Calculated properties

[r2SCAN meta-GGA] Ba3AlO (Pm-3m): volume of the unit cell (Z = 1) = 163.6 Å³
[BEEF-vdW] CdHg4Se3S2 (P1): cell volume V = 299.8 Å³, number of formula units Z = 1, volume per atom = 29.98 Å³
[r2SCAN+rVV10] ordered AlAs0.5P0.5 (I-42d): volume of the conventional unit cell (16 atoms) = 344.6 Å³
[r2SCAN meta-GGA] MgRh2Ga (P4/mmm): volume of the unit cell = 55.52 Å³, number of atoms in the cell = 4